We ran DFT (LDA) on CrMoW<sub>2</sub>N<sub>4</sub> (space group P-3m1) (remark: doubtful) and found that its unit cell volume (Z = 1) is 74.97 Å³.